When cubic TaC is calculated with PET-OMat-S (machine-learned potential), the unit cell volume is 89.77 Å³ and the number of atoms in the cell is 8.
When Nb2S9 [C2/c] is calculated with HSE06+D3, the cell volume V (Z = 4) is 1022 Å³ and the volume per atom is 23.22 Å³.
When Ti6Nb21C26 [Fm-3m] is calculated with r2SCAN meta-GGA, the cell volume (212 atoms) is 2385 Å³.
When TaSiC2 [P3m1] is calculated with r2SCAN meta-GGA, the volume of the conventional unit cell (20 atoms) is 245.8 Å³ and the volume per atom is 12.29 Å³.
When monoclinic Nb6C5 [C2/m] is calculated with r2SCAN meta-GGA, the cell volume (22 atoms) is 269.1 Å³ and the volume per atom is 12.23 Å³.
When ZnN2O6 [Pa-3] is calculated with DFT (PBEsol), the volume of the conventional unit cell is 419.2 Å³ and the number of atoms in the cell is 36.
When Ca4Sc2Ga4O13 [I-42m] is calculated with TM (remark: doubtful: the cell isn't fully relaxed), the volume of the unit cell (Z = 2) is 767.9 Å³ and the volume per atom is 16.69 Å³.
When C6Cl4S4 [P21/c] is calculated with HSE06+D3(BJ), the unit cell volume is 557.1 Å³, the number of formula units Z is 2 and the volume per atom is 19.90 Å³.
We ran MS0 on Ti6C [P-31m] and found that its unit-cell volume (7 atoms) is 111.2 Å³.
We ran MACE-MPA-0 (machine-learned potential) on ScB3O6 [C2] and found that its cell volume is 238.8 Å³ and its number of formula units Z is 2.
When TiAl [P4/nmm] is calculated with RPBE, the cell volume V is 67.77 Å³ and the number of atoms in the cell is 4.
We ran revTPSS on cubic SrTiO3 [Pm-3m] and found that its unit cell volume is 60.60 Å³ and its number of atoms in the cell is 5.